First-principles data

Calculations on CaTcO$_{4}$Br (C2/m) with r2SCAN yield an average Ca Bader charge of 1.65 e, an average Tc Bader charge of 2.65 e, an average O Bader charge of -0.89 e and an average Br Bader charge of -0.76 e.
Calculations on Mg$_{7}$Ga (I4/mmm) with r2SCAN yield an average Mg Bader charge of 0.51 e and an average Ga Bader charge of -3.59 e.
With r2SCAN, we obtain for BaCaIr2N2 (P-4m2) an average Ba Bader charge of 1.36 e, an average Ca Bader charge of 1.48 e, an average Ir Bader charge of -0.12 e and an average N Bader charge of -1.30 e.
Calculations on AgInTiTe$_{3}$ (P2$_{1}$/m) with r²SCAN+rVV10 yield an average Ag Bader charge of 0.02 e, an average In Bader charge of 0.59 e, an average Ti Bader charge of 1.49 e and an average Te Bader charge of -0.70 e.
Calculations on Ti3VSb2(PO4)6 (R3) with r²SCAN+U yield an average Ti Bader charge of 2.26 e, an average V Bader charge of 1.69 e, an average Sb Bader charge of 2.09 e, an average P Bader charge of 3.89 e and an average O Bader charge of -1.50 e.
With r2SCAN, we obtain for Mg$_{2}$FeRh$_{3}$ (P4/mmm) an average Mg Bader charge of 1.58 e, an average Fe Bader charge of 0.69 e and an average Rh Bader charge of -1.29 e.
With r2SCAN, we obtain for Y$_{3}$AuIn$_{2}$ (P4/mmm) an average Y Bader charge of 1.54 e, an average Au Bader charge of -1.81 e and an average In Bader charge of -1.40 e.
Calculations on Mg$_{2}$RhZn (Pm) with r2SCAN yield an average Mg Bader charge of 1.54 e, an average Rh Bader charge of -2.30 e and an average Zn Bader charge of -0.79 e.
Calculations on Sc$_{2}$RhGa$_{3}$ (P6$_{3}$/mmc) with r2SCAN yield an average Sc Bader charge of 1.47 e, an average Rh Bader charge of -1.48 e and an average Ga Bader charge of -0.49 e.
With r2SCAN, we obtain for LaPdGaAl$_{2}$ (Imm2) an average La Bader charge of 1.47 e, an average Pd Bader charge of -2.09 e, an average Ga Bader charge of -0.48 e and an average Al Bader charge of 0.55 e.
Calculations on Sc2NiPd (P4/mmm) with r2SCAN yield an average Sc Bader charge of 1.54 e, an average Ni Bader charge of -1.54 e and an average Pd Bader charge of -1.54 e.
Calculations on ZrTiMoCu (F$\bar{4}$3m) with r2SCAN yield an average Zr Bader charge of 1.20 e, an average Ti Bader charge of 1.18 e, an average Mo Bader charge of -1.39 e and an average Cu Bader charge of -0.99 e.
With r2SCAN, we obtain for CaPtGaAl2 (I4mm) an average Ca Bader charge of 1.42 e, an average Pt Bader charge of -3.03 e, an average Ga Bader charge of -1.49 e and an average Al Bader charge of 1.55 e.
Calculations on Zr$_{3}$Pd$_{4}$Bi$_{4}$ (Pm) with r2SCAN yield an average Zr Bader charge of 1.52 e, an average Pd Bader charge of -0.82 e and an average Bi Bader charge of -0.32 e.
Calculations on FeSn (Pmma) with r2SCAN yield an average Fe Bader charge of -0.05 e and an average Sn Bader charge of 0.05 e.
With r2SCAN, we obtain for Hf$_{2}$Zn$_{2}$In (P4/mbm) an average Hf Bader charge of 1.28 e, an average Zn Bader charge of -1.06 e and an average In Bader charge of -0.43 e.
Calculations on Ce3InS6 (P21212) with r2SCAN yield an average Ce Bader charge of 1.89 e, an average In Bader charge of 1.44 e and an average S Bader charge of -1.18 e.
Calculations on LaInSn2Cl8 (P-1) with r²SCAN+rVV10 yield an average La Bader charge of 2.13 e, an average In Bader charge of 0.83 e, an average Sn Bader charge of 1.34 e and an average Cl Bader charge of -0.71 e.
With r2SCAN, we obtain for Hf₂Co₅ZnB₂ (#127) an average Hf Bader charge of 1.66 e, an average Co Bader charge of -0.42 e, an average Zn Bader charge of 0.03 e and an average B Bader charge of -0.63 e.
Calculations on PrMnGeO$_{5}$ (P$\bar{1}$) with r²SCAN+U yield an average Pr Bader charge of 2.29 e, an average Mn Bader charge of 1.87 e, an average Ge Bader charge of 2.42 e and an average O Bader charge of -1.32 e.
With r2SCAN, we obtain for LaCu(SO4)2 (P-3m1) an average La Bader charge of 2.32 e, an average Cu Bader charge of 0.89 e, an average S Bader charge of 4.06 e and an average O Bader charge of -1.42 e.
With r2SCAN, we obtain for Mn$_{2}$Ni$_{5}$As$_{3}$ (Cmc2$_{1}$) an average Mn Bader charge of 0.90 e, an average Ni Bader charge of -0.04 e and an average As Bader charge of -0.54 e.
With r²SCAN+rVV10, we obtain for C$_{28}$H$_{34}$N$_{8}$O$_{4}$Se$_{2}$ (P$\bar{1}$) an average C Bader charge of 0.45 e, an average H Bader charge of 0.06 e, an average O Bader charge of -1.23 e, an average N Bader charge of -1.30 e and an average Se Bader charge of 0.35 e.
Calculations on C$_{15}$H$_{9}$BrN$_{2}$O (P$\bar{1}$) with r²SCAN+rVV10 yield an average C Bader charge of 0.19 e, an average H Bader charge of 0.10 e, an average O Bader charge of -1.18 e, an average N Bader charge of -1.27 e and an average Br Bader charge of -0.07 e.